{"formula": "LiMgInO3", "sg": "Imm2", "xc": "HSE", "net magnetization [μ_B/atom]": 0.00}
{"formula": "GaSbO4 (gallium antimonate)", "sg": "Cmmm", "xc": "r²SCAN", "ρ_calc [g/cm³]": 6.57, "decomposition energy ΔE_d (compound minus competing phases) [meV atom⁻¹]": -99, "cohesive energy E_c [eV atom⁻¹]": 4.59, "measured": "GaSbO4 (tetragonal, P42/mnm): density 6.54 g/cm³ (powder, experimental density)"}